Simulation summary

formula; symmetry; functional; strongest infrared line [cm-1]; strongest infrared line's intensity [km/mol]; total infrared intensity [km/mol]; highest polar longitudinal frequency [cm-1]
ZrGeF6; P2/c; r2SCAN+rVV10 and r2SCAN; 394; 793; 3675; 615
AlGaP2S8; P222; r2SCAN+rVV10 and r2SCAN; 451; 1381; 3746; 597
Ba3(CO3)Cl4; Pnma; DFT (r2SCAN); 1443; 1337; 4299; 1485
SrMnIrO6; P312; r2SCAN+U and HSE06; 469; 6472; 9547; 710